Within r2SCAN+rVV10, C14H20CuN4O12Zn [P-1, #2] is found to have an E above hull of 200 meV/atom, a cohesive energy of 4.67 eV/atom and a mass density of 2.02 g/cm³.